Calculated properties

We ran r²SCAN on Fe$_5$N (space group No. 87) and found that its unit cell volume is 130.9 Å³, its number of atoms in the cell is 12 and its volume per atom is 10.91 Å³.
We ran MACE-MPA-0+D3(BJ) (machine-learned potential) on Mg$_2$LaTaO$_6$ (space group No. 148) and found that its unit cell volume (hexagonal axes) is 387.8 Å³ and its number of atoms in the cell is 30.